Within r²SCAN + spin-orbit coupling, Ca2SrPN (P4/mmm) (remark: The undoped crystal's own electrons and holes change the coefficient by 10 μV/K or more up to 10¹⁸ per cm³ at 900 K, and the second set's often at heavier doping and lower temperature too. Those values hang on the gap, and on giving electrons and holes the same relaxation time. r2SCAN usually makes a gap too narrow. HSE06 gives these bands a gap of 1.17 eV) is found to have a Seebeck coefficient α at 600 K without doping of -114 μV K⁻¹ and a Seebeck coefficient α at 900 K without doping of -98 μV K⁻¹. BiTeSe (C2/m) was studied in HSE06 + spin-orbit coupling, where its Seebeck coefficient α (undoped, direction of maximum σ, T = 300 K) equals 94 μV K⁻¹, its Seebeck coefficient α (undoped, direction of maximum σ, T = 600 K) equals 131 μV K⁻¹, its Seebeck coefficient α (undoped, direction of maximum σ, T = 900 K) equals -178 μV K⁻¹, its Seebeck coefficient α without doping (second most conductive axis, T = 300 K) equals -49 μV K⁻¹, its Seebeck coefficient α without doping (second most conductive axis, T = 600 K) equals -138 μV K⁻¹ and its Seebeck coefficient α without doping (second most conductive axis, T = 900 K) equals 132 μV K⁻¹. Within HSE06 + spin-orbit coupling, ThAs2 (Pnma) is found to have a Seebeck coefficient α at 300 K without doping of 23 μV K⁻¹, a Seebeck coefficient α at 600 K without doping of 35 μV K⁻¹ and a Seebeck coefficient α at 900 K without doping of 34 μV K⁻¹. InHgCuTe3 (Cm) was studied in r²SCAN + spin-orbit coupling (remark: The undoped crystal's own electrons and holes change the coefficient by 10 μV/K or more up to 10¹⁹ per cm³ at 300 K, up to 10¹⁹ at 600 K and up to 10²⁰ at 900 K, and the second set's often at heavier doping and lower temperature too. Those values, of which some even have their sign reversed, hang on the gap, and on giving electrons and holes the same relaxation time. r2SCAN usually makes a gap too narrow. HSE06 gives these bands a gap of 0.34 eV), where its Seebeck coefficient α (undoped, direction of maximum σ, T = 300 K) equals -85 μV K⁻¹, its Seebeck coefficient α (undoped, direction of maximum σ, T = 600 K) equals -74 μV K⁻¹, its Seebeck coefficient α (undoped, direction of maximum σ, T = 900 K) equals -86 μV K⁻¹, its Seebeck coefficient α without doping (second most conductive axis, T = 300 K) equals -38 μV K⁻¹, its Seebeck coefficient α without doping (second most conductive axis, T = 600 K) equals -27 μV K⁻¹ and its Seebeck coefficient α without doping (second most conductive axis, T = 900 K) equals -41 μV K⁻¹. Zr3Pt4Sb4 (I-42m) was studied in r²SCAN + spin-orbit coupling (remark: The undoped crystal's own electrons and holes change the coefficient by 10 μV/K or more up to 10¹⁸ per cm³ at 900 K, and the second set's often at heavier doping and lower temperature too. Those values hang on the gap, and on giving electrons and holes the same relaxation time. HSE06 gives these bands a gap of 1.31 eV), where its Seebeck tensor component Saa at 600 K without doping equals 205 μV K⁻¹, its Seebeck tensor component Saa at 900 K without doping equals 74 μV K⁻¹, its undoped thermopower at 600 K with ∇T along c equals -153 μV K⁻¹ and its undoped thermopower at 900 K with ∇T along c equals -141 μV K⁻¹. MgGe2Se3 (Immm) was studied in HSE06 + spin-orbit coupling, where its Seebeck tensor component Saa at 600 K without doping equals 43 μV K⁻¹, its Seebeck tensor component Saa at 900 K without doping equals 81 μV K⁻¹, its Seebeck tensor component Sbb at 600 K without doping equals -116 μV K⁻¹, its Seebeck tensor component Sbb at 900 K without doping equals -98 μV K⁻¹, its undoped thermopower at 600 K with ∇T along c equals 229 μV K⁻¹ and its undoped thermopower at 900 K with ∇T along c equals 110 μV K⁻¹. Mg4CdTe5 (P3m1) was studied in r²SCAN + spin-orbit coupling, where its Seebeck tensor component Saa at 900 K without doping equals -603 μV K⁻¹. Within r²SCAN + spin-orbit coupling, Zr2Pd2InSb (I-42d) (remark: The undoped crystal's own electrons and holes change the coefficient by 10 μV/K or more up to 10¹⁹ per cm³ at 600 K and up to 10²⁰ at 900 K, and the second set's often at heavier doping and lower temperature too. Those values, of which some even have their sign reversed, hang on the gap, and on giving electrons and holes the same relaxation time. HSE06 gives these bands a gap of 0.63 eV) is found to have a Seebeck coefficient α at 300 K without doping of -312 μV K⁻¹, a Seebeck coefficient α at 600 K without doping of -191 μV K⁻¹ and a Seebeck coefficient α at 900 K without doping of -158 μV K⁻¹. CdAg2SiO4 (I-4) was studied in r²SCAN + spin-orbit coupling (remark: The undoped crystal's own electrons and holes change the coefficient by 10 μV/K or more up to 10¹⁸ per cm³ at 300 K, up to 10¹⁹ at 600 K and up to 10²⁰ at 900 K, and the second set's often at heavier doping and lower temperature too. Those values, of which some even have their sign reversed, hang on the gap, and on giving electrons and holes the same relaxation time. r2SCAN usually makes a gap too narrow. HSE06 gives these bands a gap of 1.24 eV), where its Seebeck tensor component Saa at 300 K without doping equals -215 μV K⁻¹, its Seebeck tensor component Saa at 600 K without doping equals -136 μV K⁻¹, its Seebeck tensor component Saa at 900 K without doping equals -124 μV K⁻¹, its undoped thermopower at 300 K with ∇T along c equals -382 μV K⁻¹, its undoped thermopower at 600 K with ∇T along c equals -238 μV K⁻¹ and its undoped thermopower at 900 K with ∇T along c equals -195 μV K⁻¹. Within HSE06 + spin-orbit coupling, orthorhombic barium disilicide is found to have a Seebeck coefficient α at 600 K without doping of 53 μV K⁻¹ and a Seebeck coefficient α at 900 K without doping of -67 μV K⁻¹. BaCaMgBi2 (Cmc21) was studied in HSE06 + spin-orbit coupling, where its undoped thermopower at 300 K with ∇T along c equals 252 μV K⁻¹, its undoped thermopower at 600 K with ∇T along c equals 173 μV K⁻¹ and its undoped thermopower at 900 K with ∇T along c equals 142 μV K⁻¹. Within r²SCAN + spin-orbit coupling, Au5Cs7O2 (Immm) (remark: The undoped crystal's own electrons and holes change the coefficient by 10 μV/K or more up to 10¹⁹ per cm³ at 900 K, and the second set's often at heavier doping and lower temperature too. Those values, of which some even have their sign reversed, hang on the gap, and on giving electrons and holes the same relaxation time. r2SCAN usually makes a gap too narrow. HSE06 gives these bands a gap of 1.71 eV) is found to have a Seebeck tensor component Saa at 600 K without doping of -536 μV K⁻¹, a Seebeck tensor component Saa at 900 K without doping of -406 μV K⁻¹, a Seebeck tensor component Sbb at 600 K without doping of -820 μV K⁻¹, a Seebeck tensor component Sbb at 900 K without doping of -612 μV K⁻¹, an undoped thermopower at 600 K with ∇T along c of -913 μV K⁻¹ and an undoped thermopower at 900 K with ∇T along c of -640 μV K⁻¹. Within HSE06 + spin-orbit coupling, pyrite-type PtBi2 (Pa-3) is found to have a Seebeck coefficient α at 300 K without doping of 7 μV K⁻¹, a Seebeck coefficient α at 600 K without doping of 13 μV K⁻¹ and a Seebeck coefficient α at 900 K without doping of 9 μV K⁻¹. Within r²SCAN + spin-orbit coupling, SrLiSb (Pnma) (remark: The undoped crystal's own electrons and holes change the coefficient by 10 μV/K or more up to 10¹⁸ per cm³ at 900 K, and the second set's often at heavier doping and lower temperature too. Those values hang on the gap, and on giving electrons and holes the same relaxation time. r2SCAN usually makes a gap too narrow. HSE06 gives these bands a gap of 1.01 eV) is found to have a Seebeck coefficient α at 600 K without doping of 56 μV K⁻¹ and a Seebeck coefficient α at 900 K without doping of 16 μV K⁻¹. laitakarite (Bi4Se3) (R-3m) was studied in r²SCAN + spin-orbit coupling (remark: The undoped crystal's own electrons and holes change the coefficient by 10 μV/K or more up to 10²⁰ per cm³ at 300 K, up to 10²⁰ at 600 K and up to 10²¹ at 900 K, and the second set's often at heavier doping and lower temperature too. Those values, of which some even have their sign reversed, hang on the overlap, and on giving electrons and holes the same relaxation time. r2SCAN can close a real gap. HSE06 gives these bands no gap), where its Seebeck tensor component Saa at 300 K without doping equals -43 μV K⁻¹, its Seebeck tensor component Saa at 600 K without doping equals -65 μV K⁻¹, its Seebeck tensor component Saa at 900 K without doping equals -63 μV K⁻¹, its undoped thermopower at 300 K with ∇T along c equals -79 μV K⁻¹, its undoped thermopower at 600 K with ∇T along c equals -127 μV K⁻¹ and its undoped thermopower at 900 K with ∇T along c equals -132 μV K⁻¹. Cu2BaSe2 (I4/mmm) was studied in r²SCAN + spin-orbit coupling (remark: The undoped crystal's own electrons and holes change the coefficient by 10 μV/K or more up to 10¹⁸ per cm³ at 600 K and up to 10¹⁹ at 900 K, and the second set's often at heavier doping and lower temperature too. Those values, of which some even have their sign reversed, hang on the gap, and on giving electrons and holes the same relaxation time. r2SCAN usually makes a gap too narrow. HSE06 gives these bands a gap of 1.16 eV), where its Seebeck coefficient α at 300 K without doping equals -642 μV K⁻¹, its Seebeck coefficient α at 600 K without doping equals -370 μV K⁻¹ and its Seebeck coefficient α at 900 K without doping equals -251 μV K⁻¹. Within r²SCAN + spin-orbit coupling, Ag3PO4 (silver phosphate) (I-42m) (remark: The undoped crystal's own electrons and holes change the coefficient by 10 μV/K or more up to 10¹⁹ per cm³ at 600 K and up to 10²⁰ at 900 K, and the second set's often at heavier doping and lower temperature too. Those values, of which some even have their sign reversed, hang on the gap, and on giving electrons and holes the same relaxation time. r2SCAN usually makes a gap too narrow. HSE06 gives these bands a gap of 1.64 eV) is found to have a Seebeck coefficient α at 300 K without doping of -415 μV K⁻¹, a Seebeck coefficient α at 600 K without doping of -219 μV K⁻¹ and a Seebeck coefficient α at 900 K without doping of -165 μV K⁻¹. Within r²SCAN + spin-orbit coupling, CrMgSr2N4 (Pmmn) (remark: The undoped crystal's own electrons and holes change the coefficient by 10 μV/K or more up to 10¹⁸ per cm³ at 900 K, and the second set's often at heavier doping and lower temperature too. Those values hang on the gap, and on giving electrons and holes the same relaxation time. r2SCAN usually makes a gap too narrow. HSE06 gives these bands a gap of 1.97 eV) is found to have a Seebeck coefficient α at 600 K without doping of -298 μV K⁻¹ and a Seebeck coefficient α at 900 K without doping of -206 μV K⁻¹. Within r²SCAN + spin-orbit coupling, Zn2SiTe4 (I-42m) is found to have a Seebeck tensor component Saa at 900 K without doping of -39 μV K⁻¹ and an undoped thermopower at 900 K with ∇T along c of 63 μV K⁻¹. SnHgAg2Se2S2 (C2) was studied in r²SCAN + spin-orbit coupling (remark: The undoped crystal's own electrons and holes change the coefficient by 10 μV/K or more up to 10¹⁸ per cm³ at 300 K, up to 10¹⁹ at 600 K and up to 10²⁰ at 900 K, and the second set's often at heavier doping and lower temperature too. Those values, of which some even have their sign reversed, hang on the gap, and on giving electrons and holes the same relaxation time. r2SCAN usually makes a gap too narrow. HSE06 gives these bands a gap of 0.74 eV), where its intrinsic thermopower along the third most conductive direction at 300 K equals -262 μV K⁻¹, its intrinsic thermopower along the third most conductive direction at 600 K equals -136 μV K⁻¹ and its intrinsic thermopower along the third most conductive direction at 900 K equals -103 μV K⁻¹. GaInZnTeSe3 (P1) was studied in r²SCAN + spin-orbit coupling, where its Seebeck coefficient α (undoped, direction of maximum σ, T = 900 K) equals -386 μV K⁻¹, its Seebeck coefficient α without doping (second most conductive axis, T = 900 K) equals -729 μV K⁻¹ and its intrinsic thermopower along the third most conductive direction at 900 K equals -607 μV K⁻¹. SnZnSr (P6_3/mmc) was studied in HSE06 + spin-orbit coupling, where its Seebeck coefficient α at 300 K without doping equals -28 μV K⁻¹, its Seebeck coefficient α at 600 K without doping equals -26 μV K⁻¹ and its Seebeck coefficient α at 900 K without doping equals -20 μV K⁻¹. Within r²SCAN + spin-orbit coupling, In6S7 (P21/m) (remark: The undoped crystal's own electrons and holes change the coefficient by 10 μV/K or more up to 10¹⁸ per cm³ at 600 K and up to 10¹⁹ at 900 K, and the second set's often at heavier doping and lower temperature too. Those values, of which some even have their sign reversed, hang on the gap, and on giving electrons and holes the same relaxation time. r2SCAN usually makes a gap too narrow. HSE06 gives these bands a gap of 0.81 eV) is found to have a Seebeck coefficient α at 300 K without doping of -66 μV K⁻¹, a Seebeck coefficient α at 600 K without doping of -62 μV K⁻¹ and a Seebeck coefficient α at 900 K without doping of -76 μV K⁻¹. Within r²SCAN + spin-orbit coupling, Bi2Te3 (R3m) (remark: The undoped crystal's own electrons and holes change the coefficient by 10 μV/K or more up to 10¹⁸ per cm³ at 300 K, up to 10²⁰ at 600 K and up to 10²⁰ at 900 K, and the second set's often at heavier doping and lower temperature too. Those values, of which some even have their sign reversed, hang on the gap, and on giving electrons and holes the same relaxation time. r2SCAN usually makes a gap too narrow. HSE06 gives these bands a gap of 0.25 eV) is found to have a Seebeck tensor component Saa at 300 K without doping of -192 μV K⁻¹, a Seebeck tensor component Saa at 600 K without doping of -118 μV K⁻¹, a Seebeck tensor component Saa at 900 K without doping of -85 μV K⁻¹, an undoped thermopower at 300 K with ∇T along c of 338 μV K⁻¹, an undoped thermopower at 600 K with ∇T along c of 307 μV K⁻¹ and an undoped thermopower at 900 K with ∇T along c of 227 μV K⁻¹. Within HSE06, InDy3C (Pm-3m) is found to have a Seebeck coefficient α at 300 K without doping of -30 μV K⁻¹, a Seebeck coefficient α at 600 K without doping of -27 μV K⁻¹ and a Seebeck coefficient α at 900 K without doping of -17 μV K⁻¹. HfSe3 (hafnium triselenide) (P2_1/m) was studied in r²SCAN + spin-orbit coupling (remark: The undoped crystal's own electrons and holes change the coefficient by 10 μV/K or more up to 10¹⁹ per cm³ at 600 K and up to 10²⁰ at 900 K, and the second set's often at heavier doping and lower temperature too. Those values, of which some even have their sign reversed, hang on the gap, and on giving electrons and holes the same relaxation time. r2SCAN usually makes a gap too narrow. HSE06 gives these bands a gap of 0.79 eV), where its intrinsic thermopower along the third most conductive direction at 300 K equals 19 μV K⁻¹, its intrinsic thermopower along the third most conductive direction at 600 K equals 94 μV K⁻¹ and its intrinsic thermopower along the third most conductive direction at 900 K equals 112 μV K⁻¹. Within r²SCAN + spin-orbit coupling, Rb2P3 (Fmmm) (remark: The undoped crystal's own electrons and holes change the coefficient by 10 μV/K or more up to 10¹⁸ per cm³ at 900 K, and the second set's often at heavier doping and lower temperature too. Those values hang on the gap, and on giving electrons and holes the same relaxation time. r2SCAN usually makes a gap too narrow. HSE06 gives these bands a gap of 1.35 eV) is found to have a Seebeck coefficient α at 600 K without doping of -150 μV K⁻¹ and a Seebeck coefficient α at 900 K without doping of -78 μV K⁻¹. ZnLaSbO (P4/nmm) was studied in HSE06 + spin-orbit coupling, where its Seebeck coefficient α at 300 K without doping equals -195 μV K⁻¹, its Seebeck coefficient α at 600 K without doping equals -129 μV K⁻¹ and its Seebeck coefficient α at 900 K without doping equals -91 μV K⁻¹. WGe2 (tungsten digermanide) (I4/mmm) was studied in r²SCAN + spin-orbit coupling (remark: The undoped crystal's own electrons and holes change the coefficient by 10 μV/K or more up to 10²¹ per cm³ at 300 K, up to 10²¹ at 600 K and up to 10²¹ at 900 K, and the second set's often at heavier doping and lower temperature too. Those values, of which some even have their sign reversed, hang on the overlap, and on giving electrons and holes the same relaxation time. HSE06 gives these bands no gap), where its Seebeck tensor component Saa at 300 K without doping equals 14 μV K⁻¹, its Seebeck tensor component Saa at 600 K without doping equals 21 μV K⁻¹, its Seebeck tensor component Saa at 900 K without doping equals 26 μV K⁻¹, its undoped thermopower at 300 K with ∇T along c equals -29 μV K⁻¹, its undoped thermopower at 600 K with ∇T along c equals -52 μV K⁻¹ and its undoped thermopower at 900 K with ∇T along c equals -68 μV K⁻¹. SmLiGe (P-62m) was studied in r²SCAN + spin-orbit coupling (remark: The undoped crystal's own electrons and holes change the coefficient by 10 μV/K or more up to 10²⁰ per cm³ at 300 K, up to 10²⁰ at 600 K and up to 10²¹ at 900 K, and the second set's often at heavier doping and lower temperature too. Those values, of which some even have their sign reversed, hang on the overlap, and on giving electrons and holes the same relaxation time. r2SCAN can close a real gap. In the DFT code and without spin-orbit coupling, HSE06 gives these bands no gap), where its Seebeck coefficient α at 300 K without doping equals -58 μV K⁻¹, its Seebeck coefficient α at 600 K without doping equals -47 μV K⁻¹ and its Seebeck coefficient α at 900 K without doping equals -33 μV K⁻¹. Within r²SCAN + spin-orbit coupling, LiCa2C3H (P4/mbm) is found to have a Seebeck tensor component Saa at 900 K without doping of 452 μV K⁻¹ and an undoped thermopower at 900 K with ∇T along c of -362 μV K⁻¹. Au2SbS2 (C2/m) was studied in HSE06 + spin-orbit coupling, where its Seebeck coefficient α (undoped, direction of maximum σ, T = 600 K) equals -816 μV K⁻¹, its Seebeck coefficient α (undoped, direction of maximum σ, T = 900 K) equals -578 μV K⁻¹, its Seebeck coefficient α without doping (second most conductive axis, T = 600 K) equals -676 μV K⁻¹, its Seebeck coefficient α without doping (second most conductive axis, T = 900 K) equals -459 μV K⁻¹, its intrinsic thermopower along the third most conductive direction at 600 K equals 1101 μV K⁻¹ and its intrinsic thermopower along the third most conductive direction at 900 K equals 807 μV K⁻¹.